DFT results

Within AM05, CdBiO2I (space group I4mm) is found to have a volume of the conventional unit cell of 205.7 Å³ and a number of atoms in the cell of 10. Within r²SCAN, Ta2FePtSn2 (space group I-42d) is found to have a volume of the conventional unit cell of 451.2 Å³ and a number of formula units Z of 4. Within PET-OMat-S (machine-learned potential), LaYZn₄Ga₄ (space group Cmmm) is found to have a volume of the conventional unit cell (20 atoms) of 387.1 Å³ and a volume per atom of 19.36 Å³. Within EAM (force field), Fe₇Co (space group Fmmm) is found to have a volume of the conventional unit cell of 374.9 Å³ and a number of atoms in the cell of 32. Within GGA-PBEsol, PdTe2 (space group P-3m1) is found to have a volume of the conventional unit cell of 71.67 Å³ and a number of formula units Z of 1. Within GGA-PBEsol, AuPO2 (space group R-3m) is found to have a volume of the conventional unit cell (hexagonal axes) of 154.2 Å³, a number of atoms in the cell of 12 and a volume per atom of 12.85 Å³. Within PBEsol+D3(BJ), carbon dioxide (space group Pnma) is found to have a volume of the conventional unit cell of 170.8 Å³ and a number of formula units Z of 4. Within DFT-LDA, HfMn₂P₂ (space group I4/mmm) is found to have a volume of the conventional unit cell of 124.7 Å³ and a number of atoms in the cell of 10. AgMn₄F₁₂ (space group Im3̄m) was studied in GGA-PBE, where its volume of the conventional unit cell (Z = 2) equals 494.0 Å³. BaRu₂SiP (space group I4mm) was studied in r²SCAN, where its volume of the conventional unit cell (Z = 2) equals 201.8 Å³. Within r²SCANh, Ba2GeO4 (space group Fddd) is found to have a volume of the conventional unit cell (Z = 8) of 1030 Å³. Mg₂Ta₂O₇ (space group C2/m) was studied in GAM, where its volume of the conventional unit cell equals 305.1 Å³ and its number of atoms in the cell equals 22. Fe₄Ni (space group Fmmm) was studied in SevenNet-0 (machine-learned potential), where its volume of the conventional unit cell (20 atoms) equals 227.5 Å³ and its volume per atom equals 11.37 Å³. B₂NP (space group Pmm2) was studied in GFN1-xTB (tight binding) (remark: doubtful), where its volume of the conventional unit cell (Z = 2) equals 94.26 Å³. nickel tungsten oxide (space group I4₁md) was studied in r²SCAN+U, where its volume of the conventional unit cell equals 260.2 Å³ and its number of formula units Z equals 4. Within PET-OMAD-S (machine-learned potential), Ti₃MoN₂ (space group Imm2) is found to have a volume of the conventional unit cell of 144.8 Å³ and a number of atoms in the cell of 12. Cu₂ZnHfSe₄ (space group I4̄2m) was studied in MACE-MPA-0 (machine-learned potential), where its volume of the conventional unit cell (Z = 2) equals 378.8 Å³. Within PET-OMAD-S (machine-learned potential), LiAuSe (space group Cmcm) is found to have a volume of the conventional unit cell (12 atoms) of 292.2 Å³. Mg₂TeS₄ (space group Fdd2) was studied in r²SCAN, where its volume of the conventional unit cell equals 1209 Å³ and its number of formula units Z equals 8. In₅As₂Sb₃ (space group Immm) was studied in GGA-PBEsol, where its volume of the conventional unit cell equals 510.2 Å³ and its number of formula units Z equals 2. CsHgBrCl2 (space group P4/mmm) was studied in r²SCAN+rVV10, where its volume of the conventional unit cell (5 atoms) equals 155.2 Å³ and its volume per atom equals 31.03 Å³. Within PET-OMAD-S (machine-learned potential), B2 PdAl (space group Pm-3m) is found to have a volume of the conventional unit cell (Z = 1) of 28.15 Å³. Within r²SCAN, Ba₂SrMn₂O₈ (space group R3̄m) is found to have a volume of the conventional unit cell (hexagonal axes) of 587.6 Å³, a number of atoms in the cell of 39 and a volume per atom of 15.07 Å³. PbSiGe₂ (space group P3m1) was studied in GGA-PBE, where its volume of the conventional unit cell (12 atoms) equals 327.1 Å³ and its volume per atom equals 27.26 Å³.